Zr3NiRhIrAl3 [P-6, no. 174]
functional: r2SCAN
plasma frequency ωp: 3.29 eV
√⟨v_F²⟩: 3.86 ×10⁵ m/s
resistivity–mean free path product (ρλ): 19.2 ×10⁻¹⁶ Ω m²
min. plasma freq.: 1.74 eV
highest plasma frequency ωp in any direction: 5.14 eV
resistivity × MFP along the best axis: 8.23 ×10⁻¹⁶ Ω m²

Fr2AgAsI6 [Fm-3m, no. 225]
functional: r²SCAN+rVV10
calculated minimum direct energy gap: 1.31 eV
calculated Eg (with SOC): 0.37 eV
calculated direct band gap with SOC: 1.04 eV

NaBr·2H2O [P21/c], (100) surface, ending in 2 H over Br, from the bulk band edges
functional: r²SCAN+rVV10
CBM depth below vacuum: 1.65 eV

ruthenium(IV) oxide [P42/mnm, no. 136]
functional: vdW-DF2
density of electronic states g(E) within roughly 0.4 eV on either side of the Fermi level: 0.675 states/eV per atom

SC16 cuprous chloride, conduction electrons
functional: r²SCAN with spin–orbit coupling
remark: The undoped crystal's own electrons and holes change the coefficient by 10 μV/K or more up to 10¹⁸ per cm³ at 900 K, and the second set's often at heavier doping and lower temperature too. Those values hang on the gap, and on giving electrons and holes the same relaxation time. r2SCAN usually makes a gap too narrow. HSE06 gives these bands a gap of 2.13 eV
Seebeck coefficient (1e+18 cm⁻³ doping, 900 K): -402 μV K⁻¹
Seebeck coefficient (1e+19 cm⁻³ doping, 900 K): -281 μV K⁻¹
Seebeck coefficient (1e+20 cm⁻³ doping, 900 K): -116 μV K⁻¹

RbPbPrBr6 (rubidium lead praseodymium bromide) [P-31c, no. 163]
functional: r²SCAN+rVV10
remark: 4f levels left out
energy above the convex hull: 69 meV/atom
mass density: 4.22 g/cm^3
formation energy with SOC: -1.696 eV/atom

CsVO2(NO3)2 [P212121, no. 19]
functional: r2SCAN
me*[100]: 0.84 m₀

Y5SbS5 [C2/m]
functional: r²SCAN+rVV10
partial DOS of Y 4d states at EF per eV and Y atom: 0.51
partial DOS of Sb 5s states at EF per eV and Sb atom: 0.003
partial DOS of Sb 5p states at EF per eV and Sb atom: 0.087
partial DOS of S 3p states at EF per eV and S atom: 0.051

Ba2SrSeO6 [Fm-3m, no. 225]
functional: HSE06
calculated energy band gap: 4.57 eV

ScSI [Pmmn, no. 59]
functional: PBE
calculated minimum direct energy gap: 1.78 eV

sodium tantalum oxide [Cmcm, no. 63]
functional: r2SCAN
electron effective mass: 0.50 m₀

silver aluminium selenide [Pna21, no. 33]
functional: r²SCAN+SOC
hole effective mass (harmonic mean over directions): 0.498 m₀

film of orthorhombic yttrium orthoaluminate (001) on cubic rhodium(110)
functional: r²SCAN+rVV10
remark: an idealized interface; this method failed its lab check
static (relaxed-ion) inverse interfacial capacitance: -0.7 m²/F
ΔEOT (relaxed ions): -0.2 angstrom

MgPtIrO6 (magnesium platinum iridium oxide) [P-31c, no. 163]
functional: r2SCAN
magnitude of e²qQ/h at the O site: 5.80 MHz
O NQR frequency ν_NQR (highest line): 1.64 MHz

Zn2Sn2As3Sb [C2, no. 5], -1.6% biaxial strain in the (001) plane
functional: r2SCAN
cell volume per atom: 26.3 A^3/atom

ScAgAuIn [F-43m]
functional: r2SCAN
stiffness matrix element C11: 117 GPa
stiffness matrix element C12: 102 GPa
stiffness matrix element C44: 63.1 GPa